First-principles data

Task: estimate the DFT (r2SCAN) result for MnHC₂O₃ in P2₁/c, no. 14.
Answer: B/G ratio 2.80, vl 5.15 km s⁻¹, shear wave velocity 2.53 km s⁻¹, average sound speed v_avg 2.84 km s⁻¹, Debye temperature θD 388 K and κph,min 1.2 W/m-K

Q: What does DFT (r2SCAN) give for ZnSr₂O₃ in C2/c, no. 15?
A: The B/G ratio is 1.97, the vl is 5.36 km s⁻¹, the shear wave velocity is 2.95 km s⁻¹, the average sound speed v_avg is 3.29 km s⁻¹, the Debye temperature θD is 396 K and the κph,min is 1.0 W/m-K.